- La₂TiRh₃P₄ in No. 115: DFT-r2SCAN worst-axis ρ0λ 577 ×10⁻¹⁶ Ω m²
- AgCrSe₂ in No. 160: r²SCAN shifted to the HSE06 gap ordinary refractive index at 589 nm 3.91, refractive index at 589 nm for light polarized along c 3.72
- Na₂TaNbO₄ in No. 6: DFT-r2SCAN BTE-calculated LTC along the a axis at 300 K using r2SCAN 15.03 W/(m·K), κph(300 K) parallel to b from the Peierls–Boltzmann equation at the r²SCAN level 22.26 W/(m·K), c-axis phonon thermal conductivity κph at T = 300 K (Boltzmann transport equation, r²SCAN meta-GGA) 6.66 W/(m·K), mean free path above which phonons carry half of the heat at 300 K (Boltzmann transport, r²SCAN) 40.8 nm, mean κ_lat at 300 K with no phonon–isotope scattering (r2SCAN phonon BTE) 14.46 W/(m·K), proportion of heat-carrying phonon scattering due to four-phonon interactions in an r2SCAN BTE calculation at 300 K 4.0 %
- HfVO₄ (110) surface in No. 109, O-terminated, with O and HfV beneath, from the bulk band edges: r²SCAN+U CBM depth below vacuum 5.25 eV
- W₂(PO₄)₃ in No. 14: r²SCAN+U energy offset ΔE to the next same-spin valence band 0.00 eV
- CaMn₇O₁₂ in No. 204: r²SCAN+U CIELAB lightness 44, CIELAB a* -1, CIE b* -1, chroma C* 2
- CuCrO₄ in No. 63, +1.6% uniaxial strain along [100]: HLE17 DOS spin polarization near EF -90.80 %, highest spin moment of any atom 0.545 μB
- GeO, S substituting for O in a sheet, 1 in 16: HISS theoretical widest DOS gap near the Fermi level EF 3.855 eV, theoretical energy separation between the highest filled and lowest empty states 3.855 eV
- hexagonal CdS: vdW-DF-cx K0 60 GPa [lab value: bulk modulus = 61.5 GPa]
- Fe₃Al₂B₂ (110) surface in No. 65, 8.5 Å film: DFT-HSE06 magnetic moment 0.87 μB per atom
- BaCa₂P₂ (101̄2) surface in No. 164: r²SCAN+rVV10 surface energy σ 0.73 J m-2
- CrZrTi2S6 in R3: r²SCAN + SOC magnetic polarization J (spin only) 0.23 T
- YMg₉Ag₃ in No. 12: phonons alone in r²SCAN, at 300 K electron mean free path λ (300 K) 9.2 nm
- Au₂GeS₃ in No. 36: DFT-r2SCAN refractive index na (E ∥ a) 2.360, refractive index for polarisation parallel to the b-axis 2.694, nc 2.747
- InAlS₃ in No. 36, at 300 K: r²SCAN+rVV10 cubic-to-harmonic force ratio in percent at classical thermal displacements 16, percentage contribution of four-phonon processes to the scattering of heat-carrying phonons 9, 100 × κC/(κP + κC) 6
- PdNb₃S₆ in No. 182: DFT-HSE06 largest absolute integrated magnetization in any Pd atomic sphere 0.64 μB
- BaY₂NiO₅ in No. 71: r²SCAN+U max. atomic-sphere spin moment ms 1.61 μB
- RhSb2O6 in P42/mnm: DFT-r2SCAN volume-normalized absorption cross section of a small nanosphere in water (400–700 nm) 15 μm²/μm³, volume-normalized absorption cross section of a small nanosphere in water (700–1350 nm) 18 μm²/μm³
- LaGdCl6 in R3: r²SCAN+U ΔSCF, scaled to measurement estimated position of the lowest-energy 4f–5d absorption of trivalent cerium 3.65 eV
- Ho4RuBr5 in P42/nnm: r²SCAN+rVV10 mean Ho Bader volume 17.5 Å^3, mean Ru Bader volume 31.3 Å^3, mean Br Bader volume 35.7 Å^3
- Zr₂NiPdCu₂Al₂ in No. 115: DFT-r2SCAN Bader partial charge averaged over Zr sites 1.54 e, Bader partial charge averaged over Ni sites -1.40 e, Bader partial charge averaged over Pd sites -1.80 e, Bader partial charge averaged over Cu sites -0.91 e, Bader partial charge averaged over Al sites 0.97 e
- NiCuIn₄ in No. 123, at 3 GPa: DFT-HSE06 lowest optical phonon frequency at Γ (imaginary shown as negative) 77.77 1/cm
- TlTmSe₂ in No. 166: r²SCAN+rVV10 and r²SCAN effective LO phonon energy ħω_LO 20 meV
- Sc₁₀Ga₃Sb₃ in No. 189: DFT-r2SCAN K0 80 GPa